Simulation summary

Compound  Space group  Method  Result
rhombohedral Co3Ga2Zn2  R-3m, no. 166  PBEsol  volume of the conventional unit cell (hexagonal axes) 264.8 Å³; number of formula units Z 3; volume per atom 12.61 Å³
orthorhombic Sr2Ge3  Cmcm, no. 63  r2SCAN  volume of the conventional unit cell (20 atoms) 543.8 Å³